{"compound": "K5Li2EuF10", "space_group": "No. 62", "method": "DFT (r2SCAN)", "site-resolved magnetic moment (Eu) [Bohr magnetons]": 5.89}
{"compound": "Ca3Au2Zn4", "space_group": "C2/m", "method": "DFT (r2SCAN)", "L*": 84, "a* value": 3, "yellowness (b*)": 2, "C* (CIELAB color)": 4}
{"compound": "La2CuTiS5", "space_group": "No. 36", "method": "DFT (r2SCAN)", "elastic tensor component C44 [GPa]": 32.9, "elastic tensor component C55 [GPa]": 56.1, "elastic tensor component C66 [GPa]": 43.1}
{"compound": "AgPaVS4", "space_group": "No. 74", "method": "DFT (r2SCAN)", "electron mass parallel to the b-axis [m₀]": 3.1, "electron effective mass along a [m₀]": 5.9, "effective mass of electrons along the crystallographic c axis [m₀]": 15}
{"compound": "Magnéli phase tetravanadium heptoxide", "method": "hybrid DFT (HSE06)", "calculated Eg [eV]": 1.56, "measured": "band gap 0.15 eV"}
{"compound": "TaPdPt3", "space_group": "No. 15", "method": "DFT (r2SCAN)", "magnitude of the Pd quadrupole coupling constant [MHz]": 120, "highest Pd NQR frequency [MHz]": 32.2}
{"compound": "lithium niobite (LiNbO2)", "system": "uniaxial [11-20] strain of -2.4%", "method": "DFT (r2SCAN)", "direction-averaged hole mass mh (harmonic mean) [m₀]": 0.693, "strain energy per atom [meV atom⁻¹]": 7.720, "σ (uniaxial, tension positive) [GPa]": -10.68}
{"compound": "Nb2PS10", "space_group": "No. 18", "system": "O replacing S (OS), 4c position, (x, y, z) = (0.19, 0.72, 0.07), growth chemical potentials minimizing the defect's E_form", "method": "r²SCAN+rVV10 with HSE06 band edges", "energy of defect formation with the Fermi level at the gap centre [eV]": 0.60}
{"compound": "La0.64Hf0.3Zr0.06O1.68 glass", "method": "r²SCAN+rVV10", "remark": "a learned potential made the glass", "harmonic specific heat at 100 K [J/g·K]": 0.153, "harmonic specific heat at 150 K [J/g·K]": 0.217, "harmonic specific heat at 200 K [J/g·K]": 0.262, "harmonic specific heat at 250 K [J/g·K]": 0.293, "harmonic specific heat at 300 K [J/g·K]": 0.314, "harmonic specific heat at 400 K [J/g·K]": 0.340}
{"compound": "Ba2CeCdS5", "space_group": "No. 36", "method": "r²SCAN+rVV10", "E_above_hull [meV atom⁻¹]": 6, "cohesive energy [eV per atom]": 4.82, "density [g/cc]": 4.75}
{"compound": "TiTa3Al2C2", "space_group": "No. 156", "method": "DFT (r2SCAN)", "real part of the dielectric function at 633 nm": 2.0, "ε2 at 633 nm": 17}
{"compound": "C6H10O3N2·H2O", "space_group": "No. 1", "method": "r²SCAN+rVV10", "electron effective mass m* [m₀]": 2.60}